Calculations on amorphous Si45Se36Te19 with r2SCAN with HSE06's shift (remark: a learned potential made the glass) yield an index of refraction at 1550 nm of 2.538.
With r²SCAN, we obtain for Sm₃Ni₆Ga₂ intermetallic in Im-3m a density of states at the Fermi level of 0.72 per eV per atom.
Calculations on GdCoPbSi₂ (gadolinium cobalt lead silicide) in Aem2 (at 2.5 GPa) with r²SCAN yield a DOS near EF (about ±0.2 eV) of 0.381 states/eV per atom, a spin polarisation of the electronic states near the Fermi level of -0.18 % and a maximum atom-resolved spin moment of 6.792 Bohr magnetons.
With r²SCAN, we obtain for FeSbTe in Pmn21 an absolute local spin moment on Fe including SOC of 1.55 Bohr magnetons.
With r2SCAN shifted to the HSE06 gap, we obtain for AcCrO₆Po in P-31c a theoretical blueshift of the absorption onset from the bandgap of 0.20 eV, an E_onset (direct absorption, α = 10/μm) of 2.32 eV, an α at 589 nm (direct transitions only) of 0.058 per μm and a theoretical maximum power conversion efficiency of a 0.5 μm thick solar cell from direct absorption of 15.6 %.
With r²SCAN, we obtain for Y2Au2In3 in C2/m a number of electrons in occupied 4d states per Y atom of 2.0, an EF-referenced center of mass of the occupied Y 4d partial DOS of -2.27 eV, a number of electrons in occupied 5d states per Au atom of 9.5, an EF-referenced center of mass of the occupied Au 5d partial DOS of -5.23 eV, a number of electrons in occupied 5s states per In atom of 1.1 and an EF-referenced center of mass of the occupied In 5s partial DOS of -6.09 eV.
Calculations on Ba₅Pa₄O₁₅ (barium protactinium oxide) in P-3c1 with r²SCAN yield a surface energy weighted by Wulff facet area fractions of 0.86 J/m2, a relative area of the most exposed facet family in the Wulff construction of 24 %, an equilibrium crystal shape (ECS) flatness of 1.27, a crystal elongation from the Wulff construction of 1, a sphericity of the Wulff shape of 0.93 and a 5 nm particle formation energy of -3.480 eV/atom.
With r²SCAN, we obtain for AgGaGeSe₄ in I-4 a n (E ⊥ c) of 2.774 and an index of refraction for c-polarized light of 2.783.